Crystal & Space group & Theory & Total magnetic moment per atom [Bohr magnetons per atom] \\
\hline
Rb$_{4}$LiCe$_{3}$S$_{8}$ & R$\bar{3}$m, no. 166 & r2SCAN+rVV10 & 0.06 \\
Al$_{2}$SnAs$_{2}$ & R3m, no. 160 & r2SCAN+rVV10 & 0.00 \\